First-principles data

1. Ta2C (No. 58): PBEsol + SOC Tc using a Morel–Anderson pseudopotential μ* of 0.10 0.00 K, Tc using a Morel–Anderson pseudopotential μ* of 0.16 0.00 K
2. WPt (No. 51): PBEsol + SOC Tc using a Morel–Anderson pseudopotential μ* of 0.10 0.66 K, Tc using a Morel–Anderson pseudopotential μ* of 0.16 0.00 K
3. δ-WC: r2SCAN Tc using a Morel–Anderson pseudopotential μ* of 0.10 0.00 K, Tc using a Morel–Anderson pseudopotential μ* of 0.16 0.00 K